First-principles data

1. NbO4Si (I41/amd), temperature: 300: r2SCAN (remark: without scattering by spins) highest principal lattice thermal conductivity (LTC) at 300 K from an r2SCAN phonon BTE calculation 27.90 W/mK, directionally averaged lattice thermal conductivity κ_l at 300 K for a monoisotopic composition (Peierls–Boltzmann equation, r2SCAN) 21.25 W/mK, phononic thermal conductivity κ_ph parallel to the crystallographic a axis at 300 K from the BTE at the r2SCAN level 17.84 W/mK, κ_L along b at 300 K (r2SCAN, phonon BTE) 17.84 W/mK, lattice thermal conductivity κ_L in the c direction at 300 K from the phonon BTE with the r2SCAN functional 27.90 W/mK
2. BeGaNS (P3m1), temperature: 300, grain: 20: r2SCAN highest principal lattice thermal conductivity (LTC) at 300 K from an r2SCAN phonon BTE calculation 94.66 W/mK, directionally averaged lattice thermal conductivity κ_l at 300 K for a monoisotopic composition (Peierls–Boltzmann equation, r2SCAN) 80.33 W/mK, proportion of heat-carrying phonon scattering due to four-phonon interactions in an r2SCAN BTE calculation at 300 K 3.7 %, cutoff MFP giving half of the total lattice thermal conductivity at 300 K by the BTE with the r2SCAN meta-GGA 157.5 nm, phononic thermal conductivity κ_ph parallel to the crystallographic a axis at 300 K from the BTE at the r2SCAN level 94.66 W/mK, κ_L along b at 300 K (r2SCAN, phonon BTE) 94.66 W/mK
3. BiScS3 (R3m), temperature: 300: r2SCAN+rVV10 highest principal lattice thermal conductivity (LTC) at 300 K from an r2SCAN phonon BTE calculation 5.37 W/mK, directionally averaged lattice thermal conductivity κ_l at 300 K for a monoisotopic composition (Peierls–Boltzmann equation, r2SCAN) 4.15 W/mK, proportion of heat-carrying phonon scattering due to four-phonon interactions in an r2SCAN BTE calculation at 300 K 6.1 %, cutoff MFP giving half of the total lattice thermal conductivity at 300 K by the BTE with the r2SCAN meta-GGA 33.6 nm, phononic thermal conductivity κ_ph parallel to the crystallographic a axis at 300 K from the BTE at the r2SCAN level 5.37 W/mK, κ_L along b at 300 K (r2SCAN, phonon BTE) 5.37 W/mK
4. BaCa(CO3)2 (P21/m): r2SCAN highest principal lattice thermal conductivity (LTC) at 300 K from an r2SCAN phonon BTE calculation 1.53 W/mK